Simulation summary

[r2SCAN meta-GGA] Eu(OH)Br in No. 12: density-of-states mass of conduction electrons = 0.24 m0, conduction band effective density of states N_c at room temperature = 2.9e+18 cm^-3, CB1–CB2 separation within the CBM spin channel = 1.51 eV, opposite-spin CB edge relative to the overall CB minimum = 0.28 eV, hole DOS mass m_dh = 37 m0, effective density of states in the valence band at room temperature = 5.6e+21 cm^-3
[r2SCAN meta-GGA] K3NpO2F5 in No. 141: density-of-states mass of conduction electrons = 29 m0, conduction band effective density of states N_c at room temperature = 3.9e+21 cm^-3, CB1–CB2 separation within the CBM spin channel = 0.00 eV, opposite-spin CB edge relative to the overall CB minimum = 0.18 eV, hole DOS mass m_dh = 32 m0, effective density of states in the valence band at room temperature = 4.5e+21 cm^-3
[r2SCAN meta-GGA] Cs3Ga2F9 in No. 194: density-of-states mass of conduction electrons = 0.53 m0, conduction band effective density of states N_c at room temperature = 9.7e+18 cm^-3, ΔE to next CB = 0.56 eV, hole eff. mass = 15 m0, hole DOS mass m_dh = 22 m0, effective density of states in the valence band at room temperature = 2.6e+21 cm^-3
[r2SCAN+U] Ni5Sb(PO4)6 in No. 146: density-of-states mass of conduction electrons = 4.5 m0, conduction band effective density of states N_c at room temperature = 2.4e+20 cm^-3, CB1–CB2 separation within the CBM spin channel = 0.14 eV, hole eff. mass = 31 m0, hole DOS mass m_dh = 17 m0, effective density of states in the valence band at room temperature = 1.8e+21 cm^-3
[r2SCAN+U+rVV10] RbTlMnBr4 in P21/m: density-of-states mass of conduction electrons = 0.86 m0, conduction band effective density of states N_c at room temperature = 2e+19 cm^-3, CB1–CB2 separation within the CBM spin channel = 0.18 eV, hole eff. mass = 10 m0, hole DOS mass m_dh = 12 m0, effective density of states in the valence band at room temperature = 1.1e+21 cm^-3
[r2SCAN+rVV10] TlAtCl4 in Fddd: density-of-states mass of conduction electrons = 2.6 m0, conduction band effective density of states N_c at room temperature = 1e+20 cm^-3, ΔE to next CB = 0.00 eV, hole eff. mass = 2.6 m0, hole DOS mass m_dh = 4.3 m0, effective density of states in the valence band at room temperature = 2.2e+20 cm^-3
[r2SCAN+U] CsNiFeF6 in No. 74: density-of-states mass of conduction electrons = 10 m0, conduction band effective density of states N_c at room temperature = 8.2e+20 cm^-3, CB1–CB2 separation within the CBM spin channel = 0.01 eV, opposite-spin CB edge relative to the overall CB minimum = 2.48 eV, hole eff. mass = 3.1 m0, hole DOS mass m_dh = 3.4 m0
[r2SCAN meta-GGA] Am3CmV4O16 in No. 21: density-of-states mass of conduction electrons = 16 m0, conduction band effective density of states N_c at room temperature = 1.5e+21 cm^-3, CB1–CB2 separation within the CBM spin channel = 0.00 eV, opposite-spin CB edge relative to the overall CB minimum = 0.03 eV, hole eff. mass = 28 m0, hole DOS mass m_dh = 12 m0
[r2SCAN meta-GGA] PbMgF6 in No. 148: density-of-states mass of conduction electrons = 0.85 m0, conduction band effective density of states N_c at room temperature = 2e+19 cm^-3, hole eff. mass = 9.2 m0, hole DOS mass m_dh = 25 m0, effective density of states in the valence band at room temperature = 3.1e+21 cm^-3, splitting of the top two valence bands = 0.00 eV
[r2SCAN+rVV10] CaAg2(CO3)2 in No. 147: density-of-states mass of conduction electrons = 0.66 m0, conduction band effective density of states N_c at room temperature = 1.4e+19 cm^-3, ΔE to next CB = 2.18 eV, hole eff. mass = 3.1 m0, hole DOS mass m_dh = 11 m0, effective density of states in the valence band at room temperature = 8.8e+20 cm^-3
[r2SCAN+rVV10] Sr4P2Se in No. 227: density-of-states mass of conduction electrons = 0.41 m0, conduction band effective density of states N_c at room temperature = 6.5e+18 cm^-3, ΔE to next CB = 0.94 eV, hole eff. mass = 4.0 m0, hole DOS mass m_dh = 13 m0, effective density of states in the valence band at room temperature = 1.1e+21 cm^-3
[r2SCAN+rVV10] Ba3SnP3 in No. 14: density-of-states mass of conduction electrons = 1.4 m0, conduction band effective density of states N_c at room temperature = 4e+19 cm^-3, ΔE to next CB = 0.15 eV, hole eff. mass = 0.57 m0, hole DOS mass m_dh = 1.1 m0, effective density of states in the valence band at room temperature = 2.8e+19 cm^-3
[r2SCAN meta-GGA] TlCa2TaO6 in R3: density-of-states mass of conduction electrons = 1.4 m0, conduction band effective density of states N_c at room temperature = 4.2e+19 cm^-3, ΔE to next CB = 2.31 eV, hole eff. mass = 5.2 m0, hole DOS mass m_dh = 15 m0, effective density of states in the valence band at room temperature = 1.5e+21 cm^-3
[r2SCAN meta-GGA] Li2NbCl6 in No. 58: density-of-states mass of conduction electrons = 5.2 m0, conduction band effective density of states N_c at room temperature = 2.9e+20 cm^-3, CB1–CB2 separation within the CBM spin channel = 0.00 eV, hole DOS mass m_dh = 20 m0, effective density of states in the valence band at room temperature = 2.3e+21 cm^-3, energy offset ΔE to the next same-spin valence band = 0.00 eV
[r2SCAN meta-GGA] Ba2(BO3)I in No. 164: density-of-states mass of conduction electrons = 0.47 m0, conduction band effective density of states N_c at room temperature = 8.2e+18 cm^-3, ΔE to next CB = 0.34 eV, hole eff. mass = 2.0 m0, hole DOS mass m_dh = 2.7 m0, effective density of states in the valence band at room temperature = 1.1e+20 cm^-3
[r2SCAN meta-GGA] KCuAlF6 in Pnma: density-of-states mass of conduction electrons = 9.8 m0, conduction band effective density of states N_c at room temperature = 7.7e+20 cm^-3, CB1–CB2 separation within the CBM spin channel = 0.00 eV, hole eff. mass = 32 m0, hole DOS mass m_dh = 18 m0, effective density of states in the valence band at room temperature = 1.9e+21 cm^-3